tetragonal VCo4Zn3 in I4/mmm, No. 139 by r2SCAN meta-GGA → electric field gradient V_zz at V 0.63 ×10²¹ V/m², EFG asymmetry parameter η at the V site 0.11, abs(C_Q) for V 0.798 MHz, highest-frequency V NQR line 0.171 MHz, electric field gradient V_zz at Co -0.96 ×10²¹ V/m², EFG asymmetry parameter η at the Co site 0.14
rhombohedral KAcTeSe in R3m, No. 160 by r²SCAN+rVV10 → electric field gradient V_zz at K -0.43 ×10²¹ V/m², EFG asymmetry parameter η at the K site 0.00, abs(C_Q) for K 0.624 MHz, highest-frequency K NQR line 0.312 MHz, electric field gradient V_zz at Ac 8.02 ×10²¹ V/m², EFG asymmetry parameter η at the Ac site 0.00